Simulation summary

Th2FeB10 (space group Pbam, no. 55) | r2SCAN | cell volume V 264.2 Å³ | number of atoms in the cell 26
LaAu (space group Pm-3m, no. 221) | PET-MAD-S 1.6 (machine-learned potential) | conventional cell volume 52.95 Å³ | number of formula units Z 1 | volume per atom 26.48 Å³
ScGaN2 (space group R-3m, no. 166) | MACE-MPA-0 (machine-learned potential) | cell volume (hexagonal axes) 126.5 Å³ | number of formula units Z 3 | volume per atom 10.54 Å³
Zn2ScPd2 (space group C2/m, no. 12) | MACE-MPA-0 (machine-learned potential) | cell volume 163.6 Å³ | number of formula units Z 2
In4Ga2P3As3 (space group Cm, no. 8) | PBEsol | unit cell volume 596.0 Å³ | number of formula units Z 2
GeO2 (germania) (space group Pbca, no. 61) | rigid-ion Morse (force field) | unit cell volume 232.6 Å³ | number of formula units Z 8
Sm2ZnVO6 (space group P4/mmm) | PET-OMat-S (machine-learned potential) | volume of the unit cell 118.8 Å³ | number of formula units Z 1
MoP2 (molybdenum diphosphide) (space group P6/mmm, no. 191) | PBE | unit cell volume (Z = 1) 42.06 Å³
CsCu2AuTe2 (space group C2/m, no. 12) | r²SCAN+rVV10 | unit-cell volume (24 atoms) 638.6 Å³
1T-nickel ditelluride (space group P-3m1, no. 164) | PBE | unit cell volume (Z = 1) 69.73 Å³ | volume per atom 23.24 Å³
ScZn2SbS3O3 (space group P1, no. 1) | r2SCAN | cell volume 156.4 Å³ | number of atoms in the cell 10
Mn3FeHg2Al2 (space group Fmmm, no. 69) | MACE-MPA-0 (machine-learned potential) | unit cell volume 489.9 Å³ | number of formula units Z 4 | volume per atom 15.31 Å³
Ti3O5(OH)2 (hydrogen trititanate) (space group C2/m, no. 12) | r²SCAN+rVV10 | volume of the conventional unit cell 547.7 Å³ | number of formula units Z 4
MgPt2Au (space group P4/nmm, no. 129) | r2SCAN | unit-cell volume 127.1 Å³ | number of formula units Z 2
InGa4N5 (space group Cm, no. 8) | r2SCAN | unit cell volume 243.8 Å³ | number of formula units Z 2 | volume per atom 12.19 Å³
Mg2SnO4 (magnesium orthostannate) (space group Pbam, no. 55) | r2SCAN | unit-cell volume (14 atoms) 155.3 Å³
SrAl4 (space group I4/mmm, no. 139) | PBEsol | unit cell volume 218.0 Å³ | number of atoms in the cell 10 | volume per atom 21.80 Å³
PdTa2Se5 (space group C2/m, no. 12) | r2SCAN | unit cell volume 698.6 Å³ | number of atoms in the cell 32 | volume per atom 21.83 Å³
Sr3FeVReO9 (space group P3m1, no. 156) | r2SCAN | volume of the unit cell 178.7 Å³ | number of atoms in the cell 15
Sc4SbTeSeS (space group P2/m, no. 10) | r²SCAN-L | cell volume V 176.1 Å³ | number of atoms in the cell 8
Co3O4 (tricobalt tetroxide) (space group Cmmm, no. 65) | r2SCAN | cell volume (Z = 8) 522.5 Å³
V2CO (space group R-3m, no. 166) | r2SCAN | volume of the unit cell (hexagonal axes) 111.1 Å³ | number of atoms in the cell 12
V2Te2O7F2 (space group P-1, no. 2) | r²SCAN+U+rVV10 | unit cell volume (13 atoms) 165.4 Å³
Mg2HfZr (space group P4mm, no. 99) | r2SCAN | cell volume 91.08 Å³ | number of formula units Z 1 | volume per atom 22.77 Å³
VCo2PdN (space group P4/mmm) | PET-OMat-S (machine-learned potential) | unit cell volume (Z = 1) 56.29 Å³ | volume per atom 11.26 Å³
Pb2BiTaO6 (space group Amm2) | PBEsol | volume of the conventional unit cell (Z = 2) 331.9 Å³
SnGe2Si5 (space group P3m1, no. 156) | LDA | unit cell volume 172.0 Å³ | number of formula units Z 1
Tl2HgSnS4 (space group I-42m, no. 121) | HSE06 | unit-cell volume 429.0 Å³ | number of formula units Z 2
Li3MgB5 (space group P-3m1) | r2SCAN | volume of the conventional unit cell 201.2 Å³ | number of atoms in the cell 18
B2 MnPd (space group Pm-3m) | LDA (remark: not the ground state) | cell volume V (2 atoms) 27.85 Å³ | volume per atom 13.92 Å³
K2HfCl2I4 (space group C2/m, no. 12) | PBE0 | unit cell volume 703.8 Å³ | number of formula units Z 2 | volume per atom 39.10 Å³
FeSc2TiO6 (space group P1, no. 1) | r²SCAN+U | volume of the unit cell 111.3 Å³ | number of formula units Z 1